Within HSE06@PBE, cristobalite-type BPO4 (space group I-4) is found to have a calculated band gap of 9.41 eV. Within GW (G0W0@PBE), B1 NaF (+2% strain along the [111] axis, no transverse cell relaxation) is found to have a calculated band gap of 10.42 eV. In the lab, unstrained NaF (Fm-3m) shows a band gap of 11.5 eV (approximate). SrCl₂ (space group P4̄2₁m, No. 113) was studied in HSE, where its calculated band gap equals 6.63 eV. When SrCl2 (Fm-3m) is measured, the band gap is 7.5 eV. Within GLLB-SC, diamond (C) (-0.8% [001] uniaxial strain) is found to have a calculated band gap of 5.10 eV. As measured, unstrained C (diamond, Fd-3m) has a band gap of 5.3 eV (0 K). Within MS2, hawleyite (CdS) is found to have a calculated band gap of 1.42 eV. Experimentally, it has a band gap of 2.4 eV (sphalerite). Ca₃S₂O₁₁Te (space group P1, No. 1) was studied in HSE, where its calculated band gap equals 6.12 eV. Within r²SCAN, Ba8PdTe5O24 (space group P21/m) is found to have a calculated band gap of 0.88 eV. Within HSE, NiBrCl2 (space group P-1) is found to have a calculated band gap of 2.15 eV.